First-principles data

## Bi2SnGa2 (I4/mmm), (101) slab
r2SCAN+rVV10 results
remark: perhaps lowered by a distortion
surface energy: 0.48 J/m2

## Ni12Si (Im-3), (211) slab
DFT-r2SCAN results
surface energy: 2.32 J/m2